Calculations on LiUO3Cl (No. 74) with r2SCAN+rVV10 yield a G of 16 GPa and a Young's modulus of elasticity of 43 GPa.
Calculations on Ba2AgAu2 (No. 12) with r2SCAN yield a real part of the dielectric constant at a wavelength of 633 nm of -5.2 and an imaginary part of the dielectric constant at a wavelength of 633 nm of 12.
With r2SCAN+rVV10, we obtain for MgPo2 (No. 205) an average Bader volume of Mg of 7.2 Å^3 and an average Bader volume of Po of 44.4 Å^3.
Calculations on CoInGaO4 (Imma) (at 600 K) with r2SCAN+U yield a κph of 9.8 W/m·K, an isotope-pure lattice thermal conductivity (LTC) of 9.8 W/m·K, a lattice contribution to the thermal conductivity with 100 nm grains of 5.5 W/m·K, a lattice thermal diffusivity αL of 2.9 mm²/s, a volumetric heat capacity at constant volume of 3.39 MJ/(m³ K) and a heat-capacity-weighted phonon–phonon linewidth in per cent of frequency of 3.1.